{"compound": "CsIBr6", "space_group": "C2/m", "method": "r²SCAN+rVV10 shifted to the HSE06 gap", "principal refractive index at 589 nm (29° from a)": 2.43, "b-axis refractive index at 589 nm": 4.04, "index of refraction at 589 nm for light polarized 45° from the c-axis": 5.03}